Al3Pt2Co3 (No. 166)
functional: HSE
cell volume (hexagonal axes, 24 atoms): 334.2 Å³

AuCaBa2 (No. 38)
functional: r²SCAN
unit cell volume: 357.2 Å³
number of atoms in the cell: 8

BiPd2 (No. 194)
functional: r2SCAN+rVV10
cell volume V (Z = 2): 110.3 Å³
volume per atom: 18.38 Å³

Ba4GdPt3O12 (C2/m)
functional: r²SCAN
cell volume (Z = 2): 610.4 Å³

IrZr3 (No. 223)
functional: GGA-PBEsol
cell volume V (8 atoms): 153.1 Å³

Ga2MgSiAs4 (No. 5)
functional: HSE
cell volume V: 370.0 Å³
number of formula units Z: 2

beta-CuN3
functional: r2SCAN+rVV10
conventional cell volume: 187.0 Å³
number of formula units Z: 4
volume per atom: 11.69 Å³

Zn2CdCs2O4 (No. 12)
functional: r²SCAN
unit cell volume: 314.0 Å³
number of atoms in the cell: 18

Ta3TiC2Sn2 (No. 156)
functional: r²SCAN
conventional cell volume (Z = 1): 123.9 Å³
volume per atom: 15.49 Å³

BaZrO3 (Cmmm)
functional: HSE
unit cell volume (Z = 4): 303.5 Å³

half-Heusler SnNiZr (No. 216)
functional: r²SCAN
cell volume V: 228.6 Å³
number of atoms in the cell: 12

IrSc2O6 (No. 150)
functional: r²SCAN
unit cell volume (27 atoms): 315.6 Å³

PdPtGe4 (No. 123)
functional: HSE
cell volume V: 108.6 Å³
number of atoms in the cell: 6

Y2NiAlSi (Imm2)
functional: r²SCAN
volume of the conventional unit cell: 197.2 Å³
number of atoms in the cell: 10

ordered Ta0.5Nb0.5P (No. 156)
functional: GGA-PBEsol
unit cell volume (8 atoms): 150.1 Å³

Au3Nb (No. 123)
functional: DFT-LDA
unit-cell volume: 66.28 Å³
number of formula units Z: 1